Computed values

BaAgPdF6 (space group P1) by r²SCAN shifted to the HSE06 gap -> refractive index n at 26° from [100] (λ = 589 nm) 1.82, refractive index at 589 nm in a direction 33° from the b axis 1.88, principal refractive index at 589 nm (axis inclined 20° to c) 1.90
KScGe2O6 (space group C2/c) by r²SCAN shifted to the HSE06 gap -> principal refractive index at 589 nm (axis inclined 9° to c) 1.76, b-axis refractive index at 589 nm 1.80, index of refraction at 589 nm approximately perpendicular to the bc-plane 1.81
C5H8BF3N2 (space group P21/m) by r²SCAN+rVV10 shifted to the HSE06 gap -> b-axis refractive index at 589 nm 1.47, principal refractive index at 589 nm (axis inclined 29° to c) 1.65, refractive index n at 44° from [100] (λ = 589 nm) 1.68
Na3Y2TiTe6 (space group C2/m) by r²SCAN+rVV10 shifted to the HSE06 gap -> refractive index at 589 nm approximately along c* 2.64, b-axis refractive index at 589 nm 2.83, refractive index n at 10° from [100] (λ = 589 nm) 2.88
CsKAgP (space group P21/m) by r²SCAN+rVV10 shifted to the HSE06 gap -> refractive index n at 35° from [100] (λ = 589 nm) 2.55, principal refractive index at 589 nm (axis inclined 52° to c) 3.08, b-axis refractive index at 589 nm 3.84
Sr2CoRuO6 (space group C2/m) by r²SCAN+U shifted to the HSE06 gap -> b-axis refractive index at 589 nm 2.67, refractive index n at 3° from [100] (λ = 589 nm) 2.69, refractive index at 589 nm approximately along c* 3.52
KGaHfCl6 (space group P-31c) by r²SCAN+rVV10 shifted to the HSE06 gap -> refractive index for 589 nm light polarised normal to the c axis 1.91, real part of the refractive index for E ∥ c at 589 nm 1.87
Y3ScC2S2 (space group P3m1) by r²SCAN shifted to the HSE06 gap -> refractive index for 589 nm light polarised normal to the c axis 3.23, real part of the refractive index for E ∥ c at 589 nm 3.58
Sr4Rh2ZrO9 (space group P321) by r²SCAN shifted to the HSE06 gap -> refractive index for 589 nm light polarised normal to the c axis 2.06, real part of the refractive index for E ∥ c at 589 nm 2.29
K2InGaO4 (space group I-4) by r²SCAN shifted to the HSE06 gap -> refractive index for 589 nm light polarised normal to the c axis 1.79, real part of the refractive index for E ∥ c at 589 nm 1.75
FrRu(SO4)2 (space group C2/m) by r²SCAN shifted to the HSE06 gap -> refractive index n at 20° from [100] (λ = 589 nm) 1.72, principal refractive index at 589 nm (axis inclined 14° to c) 1.77, b-axis refractive index at 589 nm 1.88
AcBeH5 (space group R-3c) by r²SCAN shifted to the HSE06 gap -> refractive index for 589 nm light polarised normal to the c axis 2.33, real part of the refractive index for E ∥ c at 589 nm 2.47
C11H16BNO4 (space group P21) by r²SCAN+rVV10 shifted to the HSE06 gap -> principal refractive index at 589 nm (axis inclined 41° to c) 1.62, b-axis refractive index at 589 nm 1.66, refractive index n at 43° from [100] (λ = 589 nm) 1.77
CsFe2S3 (space group Cmcm) by r²SCAN+rVV10 shifted to the HSE06 gap -> refractive index along the a axis at 589 nm 2.85, b-axis refractive index at 589 nm 2.32, real part of the refractive index for E ∥ c at 589 nm 2.96
2-MnP4 (space group P-1) by r²SCAN shifted to the HSE06 gap -> refractive index n at 27° from [100] (λ = 589 nm) 4.07, refractive index at 589 nm in a direction 45° from the b axis 4.26, principal refractive index at 589 nm (axis inclined 7° to c) 4.53
Cs2YbCl4 (space group I4/mmm) by r²SCAN shifted to the HSE06 gap+SOC -> refractive index for 589 nm light polarised normal to the c axis 1.74, real part of the refractive index for E ∥ c at 589 nm 1.68